Calculated properties

Crystal  Symmetry  Theory  D(E_F) with spin-orbit interaction [per eV per atom]
Ag3SbBr8  R-3m, #166  r2SCAN+rVV10  0.86